r²SCANh gives InAsSe in Pnma a unit cell volume of 340.3 Å³ and a number of atoms in the cell of 12.